Pb4ZnS5 in R-3m was studied in PET-MAD-S 1.6 (machine-learned potential), where its stiffness matrix element C11 equals 59.12 GPa, its stiffness matrix element C12 equals 74.50 GPa, its stiffness matrix element C13 equals 49.74 GPa, its stiffness matrix element C33 equals 98.92 GPa and its stiffness matrix element C44 equals 27.81 GPa.

ZrMo2S8 in P-3m1 was studied in r2SCAN+D3(BJ) (remark: doubtful: the cell is unstable against strain in DFT), where its stiffness matrix element C11 equals -62.85 GPa, its stiffness matrix element C12 equals 186.3 GPa, its stiffness matrix element C13 equals 16.92 GPa, its stiffness matrix element C33 equals 21.08 GPa and its stiffness matrix element C44 equals -115.1 GPa.

PbGeP2 in I-42d was studied in PBEsol (remark: doubtful: the cell is unstable against strain in DFT), where its stiffness matrix element C11 equals 120.3 GPa, its stiffness matrix element C12 equals 64.49 GPa, its stiffness matrix element C13 equals 38.67 GPa, its stiffness matrix element C33 equals 43.26 GPa and its stiffness matrix element C44 equals 17.09 GPa.

NaBrF6 in R-3m was studied in PET-MAD-S 1.6 (machine-learned potential) (remark: doubtful: the cell is unstable against strain in DFT), where its stiffness matrix element C11 equals 10.70 GPa, its stiffness matrix element C12 equals 44.01 GPa, its stiffness matrix element C13 equals 20.61 GPa, its stiffness matrix element C33 equals 62.79 GPa and its stiffness matrix element C44 equals 10.32 GPa.